DFT results

CsCuTe (space group P6_3/mmc, no. 194) was studied in DFT (PBEsol) (remark: doubtful), where its average ε∞ equals 8.533, its κl,avg (300 K) equals 2.011 W/(m K), its lattice contribution to the thermal conductivity normal to the c axis at 300 K equals 2.403 W/(m K), its κph ∥ c at 300 K equals 1.226 W/(m K), its average lattice thermal conductivity of the isotopically pure crystal at 300 K equals 2.022 W/(m K) and its direction-averaged n(0) equals 2.921.

Within r2SCAN meta-GGA, EuPd2Si2 (space group I4/mmm, no. 139) is found to have an enthalpy of formation of -0.85 eV/atom.

a Si0.3125Ge0.6875/Si0.65625Ge0.34375 heterostructure, strained to Si (001) was studied in HSE06 with spin–orbit coupling, where its electron barrier from Si0.3125Ge0.6875 into Si0.65625Ge0.34375 equals -0.132 eV, its hole barrier from Si0.3125Ge0.6875 into Si0.65625Ge0.34375 equals 0.356 eV, its calculated band gap Eg of Si0.3125Ge0.6875 equals 0.651 eV and its calculated band gap Eg of Si0.65625Ge0.34375 equals 0.875 eV.

AsF7Pb (space group P-1, no. 2) was studied in r2SCAN+rVV10, where its As 4p electron count per atom (filled states) equals 0.9, its centroid of the occupied As 4p PDOS (E_VBM = 0) equals -5.87 eV, its F 2p electron count per atom (filled states) equals 5.5 and its centroid of the occupied F 2p PDOS (E_VBM = 0) equals -2.82 eV.

CoPt12Sn3 (space group P4/mmm, no. 123) was studied in r2SCAN meta-GGA, where its Fermi-level density of states g(EF) in the presence of SOC equals 0.55 per eV per atom.

B2O6RaTi (space group R-3m, no. 166) was studied in r2SCAN meta-GGA, where its E_hull equals 0.0 meV per atom, its cohesive energy per atom equals 6.59 eV/atom, its theoretical density equals 5.27 g/cc and its ΔEf with SOC equals -3.027 eV/atom.

Ga2STe2 (space group Imm2) (at 6 GPa) was studied in r2SCAN meta-GGA, where its static relative permittivity equals 12.1.

Neutral Au on the Al site (Au_Al) in AlAu3Pd4 (space group I4/mmm, no. 139) (32-atom cell, from the pure elements) was studied in r2SCAN+SOC (remark: doubtful: it includes the strain energy of another functional's geometry), where its E_form equals 2.13 eV.